Simulation summary

stannite SnZnCu2S4 by GW (G₀W₀@r2SCAN) => quasiparticle weight at valence top 0.65, quasiparticle weight at conduction bottom 0.71
chalcopyrite InAgTe2 by GW (G₀W₀@r2SCAN) => quasiparticle weight at valence top 0.74, quasiparticle weight at conduction bottom 0.77
rhombohedral barium lanthanum oxide Ba3La4O9 (R3, rhombohedral) by GW (G₀W₀@r2SCAN) => quasiparticle weight at valence top 0.76, quasiparticle weight at conduction bottom 0.83